Calculated properties

compound  space group  theory  remark  result
SbAsSe3  P21/m  r2SCAN+rVV10  has imaginary modes  most imaginary phonon frequency -45 cm-1; highest phonon frequency 257 cm-1; highest longitudinal phonon frequency at gamma 257 cm-1
NbVO5  Pnma  r2SCAN  has imaginary modes  most imaginary phonon frequency -38 cm-1; highest phonon frequency 1049 cm-1; highest longitudinal phonon frequency at gamma 1049 cm-1
Cu2ZrSb2O4Se2  I4/mmm, tetragonal  r2SCAN  has imaginary modes  most imaginary phonon frequency -137 cm-1
BaCuF6  R-3m, rhombohedral  r2SCAN  has imaginary modes  most imaginary phonon frequency -175 cm-1
Ca2HfRuO6  P2_1/c, monoclinic  r2SCAN  has imaginary modes  most imaginary phonon frequency -401 cm-1
AgVO2(SeO3)  Pbcm, orthorhombic  r2SCAN  has imaginary modes  most imaginary phonon frequency -194 cm-1; highest phonon frequency 1056 cm-1; highest longitudinal phonon frequency at gamma 1017 cm-1
FeIn2SbO7  Imma, orthorhombic  r2SCAN+U  has imaginary modes  most imaginary phonon frequency -112 cm-1; highest phonon frequency 876 cm-1
Ba2AgNi3F12  C2/m, monoclinic  r2SCAN+U  has imaginary modes  most imaginary phonon frequency -69 cm-1; highest phonon frequency 574 cm-1; highest longitudinal phonon frequency at gamma 574 cm-1